First-principles data

DFT-r2SCAN gives NbNi3Pd2 in Cmmm a nearest neighbours (Nb–Ni) of 2.59 Å and a nearest neighbours (Ni–Pd) of 2.59 Å.
DFT-r2SCAN predicts that orthorhombic TaW3 in Immm has a nearest neighbours (W–W) of 2.74 Å and a nearest neighbours (Ta–W) of 2.77 Å.
DFT-r2SCAN predicts that monoclinic Ti2CoIrSb2 in Pm has a nearest neighbours (Ti–Co) of 2.50 Å, a nearest neighbours (Co–Sb) of 2.52 Å and a nearest neighbours (Ti–Ir) of 2.61 Å.
r²SCAN+rVV10 gives orthorhombic CsAuS in Cmcm a nearest neighbours (Au–S) of 2.32 Å and a nearest neighbours (Cs–S) of 3.51 Å.
r²SCAN+rVV10 gives Cs2PbNb6Br18 in R-3 a nearest neighbours (Nb–Br) of 2.60 Å, a nearest neighbours (Pb–Br) of 3.01 Å and a nearest neighbours (Cs–Br) of 3.60 Å.
r²SCAN+rVV10 predicts that Ag2CuSiTe4 in I-4 has a nearest neighbours (Cu–Te) of 2.54 Å, a nearest neighbours (Si–Te) of 2.54 Å and a nearest neighbours (Ag–Te) of 2.73 Å.
DFT-r2SCAN gives trigonal Ba4TiSn3Si12O36 in P312 a nearest neighbours (Si–O) of 1.61 Å, a nearest neighbours (Ti–O) of 1.95 Å, a nearest neighbours (Sn–O) of 2.04 Å and a nearest neighbours (Ba–O) of 2.76 Å.
DFT-r2SCAN gives monoclinic Pd8Pt2Ge in C2/m a nearest neighbours (Pd–Ge) of 2.67 Å, a nearest neighbours (Pd–Pd) of 2.69 Å and a nearest neighbours (Pd–Pt) of 2.75 Å.
DFT-r2SCAN gives TiIrBi in F-43m a nearest neighbours (Ir–Bi) of 2.71 Å and a nearest neighbours (Ti–Ir) of 2.71 Å.
DFT-r2SCAN gives Cr6AlGe in Pm-3 a nearest neighbours (Cr–Cr) of 2.36 Å, a nearest neighbours (Cr–Al) of 2.64 Å and a nearest neighbours (Cr–Ge) of 2.64 Å.
r²SCAN+rVV10 gives monoclinic Cs6Au2I2Cl in C2/m a nearest neighbours (Cs–Cl) of 3.49 Å, a nearest neighbours (Cs–Au) of 3.59 Å and a nearest neighbours (Cs–I) of 3.78 Å.
DFT-r2SCAN predicts that orthorhombic Pd2As in Amm2 has a nearest neighbours (Pd–As) of 2.48 Å.
DFT-r2SCAN gives TiTaCo2Ir2Zn2 in P-4m2 a nearest neighbours (Co–Zn) of 2.60 Å, a nearest neighbours (Ir–Zn) of 2.60 Å, a nearest neighbours (Ti–Co) of 2.60 Å, a nearest neighbours (Ti–Ir) of 2.60 Å and a nearest neighbours (Ta–Ir) of 2.62 Å.
r²SCAN+rVV10 predicts that C15H12Ag2N4O6S in P-1 has a nearest neighbours (Ag–O) of 2.31 Å.
r²SCAN+U predicts that CoFeF4 in Pnc2 has a nearest neighbours (Co–F) of 2.03 Å and a nearest neighbours (Fe–F) of 2.03 Å.
DFT-r2SCAN predicts that orthorhombic LaIrAuAl5 in Imm2 has a nearest neighbours (Ir–Al) of 2.37 Å, a nearest neighbours (Au–Al) of 2.46 Å and a nearest neighbours (La–Au) of 3.29 Å.
DFT-r2SCAN predicts that cubic ScPdZn2 in Fm-3m has a nearest neighbours (Pd–Zn) of 2.72 Å and a nearest neighbours (Sc–Zn) of 2.72 Å.
DFT-r2SCAN gives orthorhombic Ba7Sn3O2 in Cmmm a nearest neighbours (Ba–O) of 2.67 Å and a nearest neighbours (Ba–Sn) of 3.67 Å.
DFT-r2SCAN predicts that orthorhombic Ba4PtAg3 in Pmm2 has a nearest neighbours (Ag–Ag) of 2.92 Å, a nearest neighbours (Pt–Ag) of 2.97 Å, a nearest neighbours (Ba–Pt) of 3.29 Å and a nearest neighbours (Ba–Ag) of 3.35 Å.
DFT-r2SCAN predicts that orthorhombic Ca2Zn5Ga3 in Ibam has a nearest neighbours (Zn–Ga) of 2.46 Å and a nearest neighbours (Ca–Ga) of 3.18 Å.
r²SCAN+rVV10 gives Ruddlesden–Popper Cs2SnI4 a nearest neighbours (Sn–I) of 3.05 Å and a nearest neighbours (Cs–I) of 3.76 Å.
DFT-r2SCAN predicts that orthorhombic CaLaCu10 in Pmmm has a nearest neighbours (Cu–Cu) of 2.47 Å, a nearest neighbours (Ca–Cu) of 2.89 Å and a nearest neighbours (La–Cu) of 2.97 Å.
DFT-r2SCAN predicts that TaRuB in Pmma has a nearest neighbours (B–B) of 1.93 Å, a nearest neighbours (Ru–B) of 2.23 Å and a nearest neighbours (Ta–B) of 2.37 Å.
DFT-r2SCAN predicts that orthorhombic PbGdCuS3 in Cmcm has a nearest neighbours (Cu–S) of 2.32 Å, a nearest neighbours (Gd–S) of 2.76 Å and a nearest neighbours (Pb–S) of 3.04 Å.